{"compound": "MoTa4In4Se10", "space_group": "P-3m1", "method": "rev-vdW-DF2", "theoretical isolated monolayer bandgap [eV]": 0.00}